Calculated properties

Formula & Symmetry & Functional & Result \\
\hline
Ba$_{5}$In$_{2}$Bi$_{6}$ & Pbam, No. 55 & r2SCAN+rVV10 & unit-cell volume 1037 Å³; number of formula units Z 2; volume per atom 39.88 Å³ \\
ZnHfO$_{3}$ & R3c, No. 161 & PBEsol+U & volume of the conventional unit cell (hexagonal axes, 30 atoms) 328.7 Å³ \\
MgPd$_{6}$Sn & P4/mmm, No. 123 & r2SCAN & unit cell volume 125.0 Å³; number of formula units Z 1 \\
IrPdSi$_{2}$ & Pmc2$_{1}$, No. 26 & r2SCAN & volume of the unit cell (8 atoms) 116.1 Å³ \\
CuZnO$_{2}$ & Cm, No. 8 & MACE-MPA-0 (machine-learned potential) & unit cell volume (16 atoms) 193.5 Å³ \\
Tl3NpO6 & Fm-3m & r2SCAN & cell volume V (40 atoms) 631.6 Å³ \\
BiSbS$_{3}$ & C2/m, No. 12 & HSE06+D3 & cell volume (20 atoms) 523.9 Å³; volume per atom 26.20 Å³ \\
YbRh2Ge2 & P4/nmm & PBEsol & conventional cell volume 172.6 Å³; number of formula units Z 2 \\
AgYSe$_{2}$ & P$\bar{3}$m1, No. 164 & PBEsol & cell volume V 91.60 Å³; number of formula units Z 1 \\
Ba$_{8}$RuNb$_{7}$O$_{28}$ & P1, No. 1 & r2SCAN & unit-cell volume (Z = 1) 842.2 Å³; volume per atom 19.14 Å³ \\
K2SnSe3 & P21/c & r2SCAN+rVV10 & volume of the conventional unit cell (Z = 4) 808.3 Å³; volume per atom 33.68 Å³ \\
BaCd$_{2}$PAs & P4mm, No. 99 & PET-OMat-S+D3(BJ) (machine-learned potential) & unit-cell volume (Z = 1) 147.4 Å³; volume per atom 29.47 Å³ \\
NaHCl2 & Pnnm & HSE06 & cell volume V 172.0 Å³; number of formula units Z 2 \\
Sr$_{3}$Fe$_{2}$O$_{5}$Cl$_{2}$ & I4/mmm, No. 139 & r2SCAN+U & unit-cell volume (24 atoms) 373.7 Å³ \\
FeNiCdZn & Pmm2, No. 25 & MACE-MPA-0 (machine-learned potential) & unit cell volume 58.06 Å³; number of atoms in the cell 4; volume per atom 14.52 Å³ \\
Sr$_{2}$CoAl & R3m, No. 160 & HSE06 & cell volume (hexagonal axes, Z = 3) 379.0 Å³ \\